Pm-3m KHgF3(110) on P42/nmc HfO2(100) by r2SCAN+rVV10 with HSE06 band edges → valence band offset of KHgF3 with respect to HfO2 0.57 eV, conduction band offset of KHgF3 with respect to HfO2 -3.56 eV
R3m BaTiO3(11-20) on Pm-3m PbTiO3(110) by r2SCAN+rVV10 with HSE06 band edges → valence band offset of BaTiO3 with respect to PbTiO3 -0.78 eV, conduction band offset of BaTiO3 with respect to PbTiO3 0.18 eV
CdF2 (110)/CdP2 (100) interface by r2SCAN+rVV10 with HSE06 band edges → valence band offset of CdF2 with respect to CdP2 -4.09 eV, conduction band offset of CdF2 with respect to CdP2 -0.980 eV
Ge2As2Te5 (0001)/ferroelectric orthorhombic HfO2 (100) interface by r2SCAN+rVV10 with HSE06 band edges → valence band offset of Ge2As2Te5 with respect to HfO2 3.47 eV, conduction band offset of Ge2As2Te5 with respect to HfO2 -2.12 eV
P63mc GaN(10-10) on P-3m1 CaMg2N2(0001) by r2SCAN+rVV10 with HSE06 band edges → valence band offset of GaN with respect to CaMg2N2 -1.04 eV, conduction band offset of GaN with respect to CaMg2N2 -1.15 eV
R-3m NaTmS2(0001) on Fm-3m CaF2(111) by r2SCAN+rVV10 with HSE06 band edges (remark: 4f levels left out) → valence band offset of NaTmS2 with respect to CaF2 5.29 eV, conduction band offset of NaTmS2 with respect to CaF2 -1.03 eV
TbNiSb (110)/GaAs (110) interface by r2SCAN+rVV10 with HSE06 band edges (remark: 4f levels left out) → valence band offset of TbNiSb with respect to GaAs 0.230 eV, conduction band offset of TbNiSb with respect to GaAs -0.628 eV
CuBr (110)/MgSiAs2 (110) interface by HSE06 (remark: this method missed its lab check) → valence band offset of CuBr with respect to MgSiAs2 0.52 eV, conduction band offset of CuBr with respect to MgSiAs2 0.95 eV
CdSnAs2 (100)/InP (100) interface, lattice match 2 by r2SCAN+rVV10 with dielectric-dependent hybrid r2SCAN band edges (remark: not checked against measurements) → valence band offset of CdSnAs2 with respect to InP 0.53 eV, conduction band offset of CdSnAs2 with respect to InP -0.82 eV
P21/m ZrSe3(001) on I-42d ZnGeP2(110) by r2SCAN+rVV10 with HSE06 band edges → valence band offset of ZrSe3 with respect to ZnGeP2 -0.522 eV, conduction band offset of ZrSe3 with respect to ZnGeP2 -1.44 eV
ZnAl2O4 (111)/MgAl2O4 (111) interface, lattice match 3 by r2SCAN+rVV10 with HSE06 band edges → valence band offset of ZnAl2O4 with respect to MgAl2O4 0.519 eV, conduction band offset of ZnAl2O4 with respect to MgAl2O4 -0.711 eV
Pca21 ZrO2(100) on R-3m BaNiF6(10-10) by r2SCAN+rVV10 with HSE06 band edges → valence band offset of ZrO2 with respect to BaNiF6 2.54 eV, conduction band offset of ZrO2 with respect to BaNiF6 4.06 eV